DFT results

DFT-r2SCAN run on AlSnO₃ (space group P3̄1m, no. 162), T/K = 600 finished: median phonon MFP for thermal transport = 72 nm, median phonon group velocity (heat-carrying modes) = 3.7 km s⁻¹, κ-weighted median phonon relaxation time = 16 ps
DFT-r2SCAN run on AgCuHgSiS4 (space group I-4) finished: conduction-band effective mass = 0.19 m₀
DFT-HSE06 run on Tb₂MgGe₂ (space group P4/mbm, no. 127) finished: intrinsic a-axis thermopower at 300 K = 8 μV/K, intrinsic a-axis thermopower at 600 K = 15 μV/K, intrinsic a-axis thermopower at 900 K = 21 μV/K, undoped thermopower at 300 K with ∇T along c = -4 μV/K, undoped thermopower at 600 K with ∇T along c = -8 μV/K, undoped thermopower at 900 K with ∇T along c = -12 μV/K
DFT-r2SCAN run on RuTe8S7O32 (space group P1) finished: maximum local magnetic moment = 1.91 Bohr magnetons, saturation magnetisation μ_0M_s = 0.06 T
r2SCAN+U run on CoSO₄ (space group I4̄, no. 82) finished: principal EFG component V_zz at the Co site = 2.56 ×10²¹ V/m², η_Q(Co) = 0.00, magnitude of the Co quadrupole coupling constant = 26.0 MHz, highest Co NQR frequency = 5.57 MHz, principal EFG component V_zz at the S site = -0.36 ×10²¹ V/m², η_Q(S) = 0.00
DFT-r2SCAN run on SrMgInSn2 (space group I-4m2) finished: mean ε2 over 800–2500 nm (interband only, no Drude term) = 19
DFT-HSE06 run on K₂CuAsBr₆ (space group Fm3̄m, no. 225) finished: computed lowest direct bandgap = 2.31 eV, computed band gap with SOC = 0.90 eV
DFT-r2SCAN run on La2PdPt3Ga4 (space group P-4m2) (remark: elastically unstable) finished: theoretical density = 10.6 g/cm3
r2SCAN+rVV10 run on CsPuSiS₄ (space group P1̄, no. 2) finished: shortest Si–S bond length = 2.10 Å, shortest Pu–S bond length = 2.82 Å, shortest Cs–S bond length = 3.44 Å
DFT-r2SCAN run on LiMgAlH₆ (space group R3, no. 146) (remark: the crystal is unstable) finished: reaction energy for H₂ evolution = 0.07 eV per molecule
DFT-HSE06 run on NbV₃O₈ (space group Cm, no. 8) finished: computed E_gap = 2.22 eV
DFT-r2SCAN run on SrCoRuAs2 (space group I-4m2) finished: principal EFG component V_zz at the Sr site = -3.37 ×10²¹ V/m², η_Q(Sr) = 0.00, magnitude of the Sr quadrupole coupling constant = 24.9 MHz, highest Sr NQR frequency = 4.15 MHz, principal EFG component V_zz at the Co site = -1.10 ×10²¹ V/m², η_Q(Co) = 0.00
DFT-r2SCAN run on AuAl (space group P21/m), (001) surface, ending in Al over Au finished: mean surface energy γ = 1.26 J m-2, average of the principal surface stresses (mean of both faces, tension positive) = 0.6 N/m
HSE06+SOC run on trirutile ZnTa₂O₆, free carriers (electrons) finished: peak relaxation-time-normalized power factor at 300 K = 17 ×10¹⁰ W/(m K² s), peak relaxation-time-normalized power factor at 600 K = 38 ×10¹⁰ W/(m K² s), peak relaxation-time-normalized power factor at 900 K = 51 ×10¹⁰ W/(m K² s)
DFT-r2SCAN run on Y₃Mg₂ (space group P4/mmm, no. 123) finished: volume dependence of the magnetic moment, ∂ln m/∂ln V = 0.65, incompressibility K = 42.6 GPa
r2SCAN+U run on RbPuSnBr₆ (space group P312, no. 149) finished: saturation magnetisation μ_0M_s = 0.16 T
DFT-HSE06 run on Pd₅ZnP (space group P4/mmm, no. 123) finished: V/N = 14.7 Å³ per atom
DFT-r2SCAN run on Mn2AuC (space group P63/mmc) finished: CIE L* = 78, CIE a* = 4, CIELAB yellow-blue coordinate b* = 6, CIELAB chroma C* = 7
r2SCAN+rVV10 with HSE06 band edges run on Fm3̄m CsF(100)/I4/mmm Ca₄Bi₂O(001) heterojunction finished: valence band offset (film relative to the substrate) = -6.90 eV, conduction band offset (film relative to the substrate) = -0.475 eV
r2SCAN+rVV10 with HSE06 band edges run on P21/c Ba2TiO4(10-1) on C2/m SrBi2O4(100) finished: valence band offset (film relative to the substrate) = -0.70 eV, conduction band offset (film relative to the substrate) = 1.53 eV
DFT-r2SCAN run on Sc₃Au₂ (space group P4/mbm, no. 127) finished: number of 3d electrons per scandium atom in filled states = 1.8, scandium 3d band centre (filled states only, Fermi level at zero) = -1.68 eV, number of 5d electrons per gold atom in filled states = 9.5, gold 5d band centre (filled states only, Fermi level at zero) = -5.20 eV
DFT-r2SCAN run on LaNbSn2 (space group Cmcm) finished: total magnetic moment per atom = 0.06 μB per atom
DFT-r2SCAN run on HfCuSiP (space group P4/nmm, no. 129) finished: magnitude of the Cu quadrupole coupling constant = 8.25 MHz, highest Cu NQR frequency = 4.12 MHz, principal EFG component V_zz at the Si site = -4.88 ×10²¹ V/m², η_Q(Si) = 0.00, principal EFG component V_zz at the P site = 4.15 ×10²¹ V/m², η_Q(P) = 0.00
r2SCAN+SOC run on GeSb₂Te₄ (space group R3m, no. 160), p-type transport (remark: The undoped crystal's own electrons and holes change the coefficient by 10 μV/K or more up to 10¹⁹ per cm³ at 300 K, up to 10²⁰ at 600 K and up to 10²⁰ at 900 K, and the second set's often at heavier doping and lower temperature too. Those values hang on the overlap, and on giving electrons and holes the same relaxation time. r2SCAN can close a real gap. HSE06 gives these bands no gap) finished: S at carrier concentration 1e+18 cm⁻³ and T = 900 K = 23 μV/K, S at carrier concentration 1e+19 cm⁻³ and T = 900 K = 31 μV/K, S at carrier concentration 1e+20 cm⁻³ and T = 900 K = 81 μV/K, S at carrier concentration 1e+21 cm⁻³ and T = 900 K = 69 μV/K